First-principles data

[r²SCAN+U] Y2NiB4O10 [No. 14]: rms displacement along one axis at 298 K (Y) = 0.056 Å, rms displacement along one axis at 298 K (Ni) = 0.059 Å, rms displacement along one axis at 298 K (B) = 0.059 Å, rms displacement along one axis at 298 K (O) = 0.062 Å
[r²SCAN] Zr2N2Se [No. 71]: electron mass (along b) = 0.34 m_e, electron mass (along a) = 0.36 m_e
[r²SCAN with HSE06 band edges] MgCd2S3 [Imm2], S on Cd's site: transition level above valence band (-1/-2) = 2.31 eV, transition level below conduction band (-1/-2) = 0.46 eV
[MACE-MPA-0 (machine-learned potential)] HfGeO4 [No. 65], +3% biaxial (001) strain at constant perpendicular cell length (remark: without LO-TO splitting): top optical phonon = 699 cm-1
[r²SCAN+rVV10] KTl2SbBr6 [No. 146]: energy above hull = 51 meV/atom, cohesive energy = 2.75 eV/atom, density = 4.81 g/cm³, formation energy with spin-orbit coupling = -0.975 eV/atom
[r²SCAN] SrPt2P2 [No. 129]: states at the Fermi level per eV per atom of its element (Sr 4d) = 0.42, states at the Fermi level per eV per atom of its element (Pt 5d) = 0.60, states at the Fermi level per eV per atom of its element (P 3p) = 0.58
[MACE-MPA-0 (machine-learned potential)] MgCd2SSe2 [No. 44]: shear modulus (Hill average) = 14.67 GPa, Young's modulus (Hill average) = 39.63 GPa, Poisson's ratio (Hill average) = 0.351, longitudinal speed of sound in a polycrystal = 3.822 km/s, transverse speed of sound in a polycrystal = 1.832 km/s, elastic Debye temperature = 202.4 K
[GGA-PBEsol] Sn7Ge5 [No. 8]: volume = 23.2 Å³/atom
[r²SCAN] PtAsP [No. 198]: mean Bader basin volume (Pt) = 18.3 Å³, mean Bader basin volume (As) = 16.7 Å³, mean Bader basin volume (P) = 15.5 Å³
[r²SCAN with HSE06 band edges] crystalline WZrN2/a-HfO2 interface (remark: a learned potential made the glass; doubtful): hole barrier = 3.458 eV
[r²SCAN+rVV10] Rb2PoBr2Cl4 [I4/m]: electrons per atom (filled shells, Rb 4p) = 6.0, band centre from the valence band top (filled shells, Rb 4p) = -9.14 eV, electrons per atom (filled shells, Po 6p) = 2.5, electrons per atom (filled shells, Br 4p) = 5.5, band centre from the valence band top (filled shells, Br 4p) = -1.27 eV, electrons per atom (filled shells, Cl 3p) = 5.5
[r²SCAN] Pt2AgB [No. 63]: colour CIELAB (L*) = 79, colour CIELAB (a*) = 2, colour CIELAB (b*) = 1, colour CIELAB (C*) = 2
[r²SCAN+rVV10 shifted to the HSE06 gap] Rb3La2DySe6 [No. 12]: refractive index at 589 nm (perpendicular to the ab plane) = 2.28, refractive index at 589 nm (along b) = 2.43, refractive index at 589 nm (along a) = 2.43
[r²SCAN with HSE06 band edges] ordered Mg0.25Zn0.75O [No. 31], O monovacancy, site 2a: 0 0.17 0.62 (remark: further charges may be stable): transition level above valence band (+2/0) = 1.94 eV, transition level below conduction band (+2/0) = 1.26 eV
[r²SCAN] Rh10SnPb [Cmmm], 2 + 2 superlattice: volume = 14.9 Å³/atom
[HSE] KLaGeSe4 [No. 4], neutral Se monovacancy (site 2 of 4), 28-atom supercell, referenced to the pure elements (remark: doubtful: it includes the strain energy of another functional's geometry): defect formation energy = 1.50 eV
[HSE] Ca3Sn2PbTe6 [C2/m], +0.5% biaxial strain in the (001) plane: longest distance from Te to its first shell of neighbours = 3.255 Å, strain normal to the (001) plane = -0.301 %
[r²SCAN] ScTiGe [P4/nmm]: quadrupole coupling size (Ti) = 2.16 MHz, highest NQR line (Ti) = 0.437 MHz, field gradient Vzz (Ge) = -0.52 ×10²¹ V/m², field gradient's asymmetry (Ge) = 0.54, quadrupole coupling size (Ge) = 2.47 MHz, highest NQR line (Ge) = 0.401 MHz
[r²SCAN+rVV10] ordered Cd0.5Zn0.5Se [No. 122] (remark: without LO-TO splitting): top optical phonon = 220 cm-1
[r²SCAN] Li16Ta2ON8 [R-3]: electrons per atom (filled shells, Ta 5d) = 3.0, band centre from the valence band top (filled shells, Ta 5d) = -2.30 eV, electrons per atom (filled shells, O 2p) = 5.5, band centre from the valence band top (filled shells, O 2p) = -2.30 eV, electrons per atom (filled shells, N 2p) = 4.6, band centre from the valence band top (filled shells, N 2p) = -1.34 eV
[r²SCAN] KCuFeSe2 [No. 119]: electron density of states mass = 1.2 m_e, effective density of conduction states at 300 K = 3.2e+19 per cm³, distance to the next conduction band of its spin = 0.15 eV, hole mass = 4.9 m_e, hole density of states mass = 4.6 m_e, effective density of valence states at 300 K = 2.5e+20 per cm³
[r²SCAN+rVV10 with HSE06 band edges] LiBaAs [No. 187], Li-site Mg, optimal growth conditions for forming the defect: formation energy with Fermi level in mid gap = 0.01 eV
[r²SCAN] La2Co3Ru [No. 8]: net moment = 0.00 μB/atom
[vdW-DF-cx] Ti4Pd4Zn [I4/mmm]: density of states within about 0.2 eV of the Fermi level = 0.910 states/eV per atom
[PET-OMat-S (machine-learned potential)] LaTaO4 [I41/a], +3.6% biaxial strain in the (001) plane, other dimensions held: lowest optical phonon at the zone centre (negative if imaginary) = 81.74 cm⁻¹
[r²SCAN] RhPt [No. 141]: states at Fermi level with spin-orbit coupling = 1.49 per eV per atom, cohesive energy with spin-orbit coupling = 5.24 eV/atom
[r²SCAN+rVV10] cubic tantalum(110)/rhombohedral chromia(01-12) (remark: this method failed a lab check: work of separation): work of separation = 2.82 J/m²
[HSE] SrAu2F12 [No. 115]: computed layer band gap = 4.25 eV
[r²SCAN] Na2Be2F7 [C2/m]: energy of formation = -2.97 eV/atom
[LDA] Pb2STe [I-42d]: volume = 39.5 Å³/atom
[HSE] cubic perovskite RbCdF3, (100) facet, CdF2-terminated, with RbF beneath, from the bulk band edges: surface ionization energy = 7.44 eV
[r²SCAN] SrFe2OS2 [No. 59]: field gradient Vzz (O) = 3.28 ×10²¹ V/m², field gradient's asymmetry (O) = 0.72, quadrupole coupling size (O) = 2.03 MHz, highest NQR line (O) = 0.563 MHz, field gradient Vzz (S) = -3.43 ×10²¹ V/m², field gradient's asymmetry (S) = 0.59